According to r2SCAN+rVV10 with HSE06 band edges, the V_Se defect in SbSe₂ (C2/m, #12) (site 4i at 0.39 0 0.93) (remark: further charges may be stable) has a transition level above valence band (0/-2) of 1.03 eV and a transition level below conduction band (0/-2) of 0.18 eV.
At the r2SCAN+rVV10 level, Cs2CaThTe4 (P2/m) shows a rms displacement along one axis at 0 K (Cs) of 0.050 Å, a rms displacement along one axis at 0 K (Ca) of 0.056 Å, a rms displacement along one axis at 0 K (Th) of 0.033 Å and a rms displacement along one axis at 0 K (Te) of 0.042 Å.
At the r2SCAN with HSE06 band edges level, the Li_Zn defect in Ca₂ZnO₃ (Cmc2₁, #36) shows a transition level above valence band (0/-1) of 1.24 eV and a transition level below conduction band (0/-1) of 2.83 eV.
At the DFT-r2SCAN level, V₆CrCo (Cmmm, #65) shows a nearest neighbours (V–Cr) of 2.48 Å, a nearest neighbours (V–V) of 2.50 Å and a nearest neighbours (V–Co) of 2.52 Å.
According to DFT-r2SCAN, Ni₃Pd₂AuSe₈ (R3m, #160) has a volume of 20 Å³ per atom.
At the DFT-r2SCAN level, the Cl 2p core level of lead chloride iodide (Pnma, #62) (reference: BiOCl, in space group 129) shows a binding energy from the valence band top of 196.09 eV, a binding energy shift of 0.59 eV, an initial state part of the shift of 0.78 eV and a screening part of the shift of -0.19 eV.
At the DFT-HSE06 level, IrCo₂GeSi₂ (Amm2, #38) (remark: doubtful: it relaxed to a cell whose proportions differ from the given one's by over 8%) shows a volume of 12 Å³ per atom.
At the DFT-r2SCAN level, WRhPt (I4mm) shows an energy of formation of -0.2 eV per atom.